r²SCAN gives CoMn2O4 [I41/amd] a mean spins with what they induce (Co) of 2.91 μB and a mean spins with what they induce (Mn) of 3.9 μB.
r2SCAN+U predicts that Mn3SnO8 [R-3m] has a mean spins with what they induce (Mn) of 3 μB.
r²SCAN gives CaCuMg6O8 [P4/mmm] a mean spins with what they induce (Cu) of 1 μB.
r²SCAN gives cubic LaYAgSn [#216] a mean spins with what they induce (Y) of 0.93 μB.
r²SCAN predicts that monoclinic CoNbTe2 [#14] has a mean spins with what they induce (Co) of 1.15 μB.
r2SCAN+U+rVV10 gives RbKNiBr4 [P21/m] a mean spins with what they induce (Ni) of 2 μB.
r2SCAN+U predicts that orthorhombic MnGa2MoO8 [#65] has a mean spins with what they induce (Mn) of 3 μB.
r2SCAN+U gives rhombohedral La2NiSnO6 [#148] a mean spins with what they induce (Ni) of 2 μB.
r²SCAN predicts that monoclinic C16H12FeN6S4 [#14] has a mean spins with what they induce (Fe) of 4.1 μB.
r²SCAN predicts that trigonal LiBaHgF6 [#149] has a mean spins with what they induce (Hg) of 1 μB.
r2SCAN+U predicts that monoclinic K2CoPt2O6 [#12] has a mean spins with what they induce (Co) of 3 μB.
r²SCAN gives tetragonal Na2RuF6 [#136] a mean spins with what they induce (Ru) of 2 μB.
r²SCAN gives orthorhombic NdFeO3 [#62] a mean spins with what they induce (Fe) of 4.71 μB.
r2SCAN+rVV10 predicts that orthorhombic KGdHgSe3 [#63] has a mean spins with what they induce (Gd) of 7 μB.
r2SCAN+U+rVV10 predicts that monoclinic NaFeCl3 [#11] has a mean spins with what they induce (Fe) of 4 μB.
r²SCAN gives cubic CuCr4VSe8 [#216] a mean spins with what they induce (Cr) of 2.98 μB and a mean spins with what they induce (V) of 2.07 μB.